DFT results

At the r²SCAN level, NaTiIO6 (P-31c) shows a dNN(I–O) of 1.88 Å, a dNN(Ti–O) of 1.97 Å and a dNN(Na–O) of 2.45 Å.
According to r2SCAN+rVV10, C14H16N2O2S4 (P2_1/c) has a n(C 2p) per atom summed over filled states of 2.7, an occupied C 2p band center relative to the valence band maximum of -5.34 eV, a n(H 1s) per atom summed over filled states of 0.7, an occupied H 1s band center relative to the valence band maximum of -6.05 eV, a n(O 2p) per atom summed over filled states of 4.6 and an occupied O 2p band center relative to the valence band maximum of -3.87 eV.